Computed values

Calculations on Ca₄GaSn₃ (space group Pmm2, no. 25) with r2SCAN yield a NN Ga–Sn separation of 2.80 Å, a distance between nearest tin atoms of 2.89 Å, a NN Ca–Ga separation of 3.16 Å and a NN Ca–Sn separation of 3.23 Å.
Calculations on NpSe₃SnTl (space group P2₁/m, no. 11) with r2SCAN+rVV10 yield an average atomic basin volume of thallium from Bader analysis of 32.2 Å^3, an average atomic basin volume of neptunium from Bader analysis of 21.9 Å^3, an average atomic basin volume of tin from Bader analysis of 25.4 Å^3 and an average atomic basin volume of selenium from Bader analysis of 34.2 Å^3.
Calculations on SbS (space group P-3m1) with HSE06 yield a calculated electronic band gap of 0.0 eV.
Calculations on K₂O₄SnTi (space group Pmmn, no. 59) with HSE06 yield a calculated smallest direct band-gap energy E_g,dir of 3.92 eV, a calculated band gap with SOC of 3.64 eV and a calculated lowest direct energy gap with spin–orbit effects of 3.92 eV.
With r2SCAN, we obtain for the CGeV₂ MAX phase (0001) surface (V-terminated, with C beneath and, on the other side, Ge-terminated, with V beneath) a mean specific surface energy of 2.36 J/m² and an average isotropic surface stress (positive = tensile) of 3.3 N/m.
With r2SCAN, we obtain for AgCuIn₂Ni₂ (space group P3m1, no. 156) (under biaxial strain of -1% in the (11-20) plane) a volume per atom of 15 Å³/atom.
With r2SCAN, we obtain for Ga₅IrSc₆ (space group Cmmm, no. 65) a resistivity × MFP, worst axis of 40.2 ×10⁻¹⁶ Ω m².
Calculations on a SiGe(110) (F-43m)/ZnSnP₂(110) (I-42d) heterostructure with HSE06 (remark: not checked against measurements) yield a VBM of SiGe relative to ZnSnP₂ of 0.59 eV.
Calculations on TiP-type HfAs (space group P63/mmc) with r2SCAN yield a magnetic moment of 0.0 μB per atom.
Calculations on FeHf₂PtSb₂ (space group I-42d, no. 122) (under biaxial strain of -1.2% in the (001) plane) with r2SCAN (remark: doubtful) yield a m_e* of 1.90 m₀.
Calculations on CuPd₈Zn₂ (space group C2/m, no. 12) with r2SCAN yield an ε_2^inter(3 eV) of 11 and an ε_2^inter(5 eV) of 5.4.
Calculations on Ta4MnSi (space group P4/mcc) with r2SCAN yield a resistivity × MFP, worst axis of 24.8 ×10⁻¹⁶ Ω m².